{"formula": "La2VWN4", "sg": "Pmma, no. 51", "case": "(2+2) SL", "xc": "PBEsol+DMFT", "largest lasting moment of a d shell in the paramagnet [μB]": 0.316, "largest instantaneous moment of a d shell [μB]": 1.723, "mass enhancement of the quasiparticles": 1.226}